Computed values

## Ruddlesden–Popper NaPrTiO₄
r²SCAN results
rms displacement of Na along c at 298 K: 0.109 Å
rms displacement of Na perpendicular to c at 298 K: 0.160 Å
rms displacement of Pr along c at 298 K: 0.067 Å
rms displacement of Pr perpendicular to c at 298 K: 0.073 Å
rms displacement of Ti along c at 298 K: 0.076 Å
rms displacement of Ti perpendicular to c at 298 K: 0.061 Å

## Ba₄CaSe₅ in R-3m
r2SCAN+rVV10 results
rms displacement of Ba along c at 298 K: 0.101 Å
rms displacement of Ba perpendicular to c at 298 K: 0.098 Å
rms displacement of Ca along c at 298 K: 0.102 Å
rms displacement of Ca perpendicular to c at 298 K: 0.111 Å
rms displacement of Se along c at 298 K: 0.103 Å
rms displacement of Se perpendicular to c at 298 K: 0.102 Å

## chalcopyrite magnesium silicon nitride
r²SCAN results
rms displacement of Mg along c at 298 K: 0.079 Å
rms displacement of Mg perpendicular to c at 298 K: 0.064 Å
rms displacement of Si along c at 298 K: 0.054 Å
rms displacement of Si perpendicular to c at 298 K: 0.052 Å
rms displacement of N along c at 298 K: 0.066 Å
rms displacement of N perpendicular to c at 298 K: 0.060 Å

## VO2 in C2/c
r2SCAN+U results
root mean square displacement (RMSD) of V along the crystallographic a axis at 298 K: 0.063 Å
rms displacement u_rms of V along [010] at T = 298 K: 0.067 Å
rms displacement of V along c at 298 K: 0.066 Å
root mean square displacement (RMSD) of O along the crystallographic a axis at 298 K: 0.084 Å
rms displacement u_rms of O along [010] at T = 298 K: 0.083 Å
rms displacement of O along c at 298 K: 0.082 Å

## InBF₄ (indium(I) tetrafluoroborate) in Pnma
r²SCAN results
root mean square displacement (RMSD) of F along the crystallographic a axis at 298 K: 0.279 Å
rms displacement u_rms of F along [010] at T = 298 K: 0.262 Å
rms displacement of F along c at 298 K: 0.273 Å

## BiZn₂O₂(PO₄) in Pnma
r²SCAN results
root mean square displacement (RMSD) of Bi along the crystallographic a axis at 298 K: 0.077 Å
rms displacement u_rms of Bi along [010] at T = 298 K: 0.081 Å
rms displacement of Bi along c at 298 K: 0.082 Å
root mean square displacement (RMSD) of Zn along the crystallographic a axis at 298 K: 0.091 Å
rms displacement u_rms of Zn along [010] at T = 298 K: 0.086 Å
rms displacement of Zn along c at 298 K: 0.076 Å

## CuSeO3·2H2O in P212121
r²SCAN results
root mean square displacement (RMSD) of Se along the crystallographic a axis at 298 K: 0.095 Å
rms displacement u_rms of Se along [010] at T = 298 K: 0.091 Å
rms displacement of Se along c at 298 K: 0.105 Å
root mean square displacement (RMSD) of O along the crystallographic a axis at 298 K: 0.121 Å
rms displacement u_rms of O along [010] at T = 298 K: 0.123 Å
rms displacement of O along c at 298 K: 0.137 Å

## SnGe₂O₄ in P4₂/mbc
r²SCAN results
rms displacement of Sn along c at 298 K: 0.058 Å
rms displacement of Sn perpendicular to c at 298 K: 0.082 Å
rms displacement of Ge along c at 298 K: 0.094 Å
rms displacement of Ge perpendicular to c at 298 K: 0.089 Å
rms displacement of O along c at 298 K: 0.082 Å
rms displacement of O perpendicular to c at 298 K: 0.101 Å

## BeCdGe2P4 in I-4
r²SCAN results
rms displacement of Be along c at 298 K: 0.095 Å
rms displacement of Be perpendicular to c at 298 K: 0.096 Å
rms displacement of Cd along c at 298 K: 0.099 Å
rms displacement of Cd perpendicular to c at 298 K: 0.097 Å
rms displacement of Ge along c at 298 K: 0.077 Å
rms displacement of Ge perpendicular to c at 298 K: 0.080 Å

## Rb2NaCo(CN)6 in P21/c
r²SCAN results
root mean square displacement (RMSD) of Co along the crystallographic a axis at 298 K: 0.132 Å
rms displacement u_rms of Co along [010] at T = 298 K: 0.122 Å
rms displacement of Co along c at 298 K: 0.128 Å
root mean square displacement (RMSD) of C along the crystallographic a axis at 298 K: 0.151 Å
rms displacement u_rms of C along [010] at T = 298 K: 0.143 Å
rms displacement of C along c at 298 K: 0.149 Å

## Mg₃Al₂N₄ in C2/c
r²SCAN results
root mean square displacement (RMSD) of Mg along the crystallographic a axis at 298 K: 0.088 Å
rms displacement u_rms of Mg along [010] at T = 298 K: 0.068 Å
rms displacement of Mg along c at 298 K: 0.078 Å
root mean square displacement (RMSD) of Al along the crystallographic a axis at 298 K: 0.062 Å
rms displacement u_rms of Al along [010] at T = 298 K: 0.060 Å
rms displacement of Al along c at 298 K: 0.059 Å

## La₃ScS₆ in Pnnm
r²SCAN results
root mean square displacement (RMSD) of S along the crystallographic a axis at 298 K: 0.089 Å
rms displacement u_rms of S along [010] at T = 298 K: 0.089 Å
rms displacement of S along c at 298 K: 0.088 Å

## Sr5B4TeO14 in P4/mnc
r²SCAN results
rms displacement of O along c at 298 K: 0.121 Å
rms displacement of O perpendicular to c at 298 K: 0.116 Å

## MgPd₂PtO₆ in Cmmm
r²SCAN results
root mean square displacement (RMSD) of Mg along the crystallographic a axis at 298 K: 0.118 Å
rms displacement u_rms of Mg along [010] at T = 298 K: 0.086 Å
rms displacement of Mg along c at 298 K: 0.073 Å
root mean square displacement (RMSD) of Pd along the crystallographic a axis at 298 K: 0.051 Å
rms displacement u_rms of Pd along [010] at T = 298 K: 0.053 Å
rms displacement of Pd along c at 298 K: 0.054 Å

## Ag₂Sc₂ZrS₆ in P-31m
r²SCAN results
rms displacement of Ag along c at 298 K: 0.112 Å
rms displacement of Ag perpendicular to c at 298 K: 0.211 Å
rms displacement of Sc along c at 298 K: 0.099 Å
rms displacement of Sc perpendicular to c at 298 K: 0.089 Å
rms displacement of Zr along c at 298 K: 0.113 Å
rms displacement of Zr perpendicular to c at 298 K: 0.087 Å

## NaZnHP₂O₇ in P-1
r²SCAN results
root mean square displacement (RMSD) of O along the crystallographic a axis at 298 K: 0.101 Å
rms displacement u_rms of O along [010] at T = 298 K: 0.098 Å
rms displacement of O along c at 298 K: 0.103 Å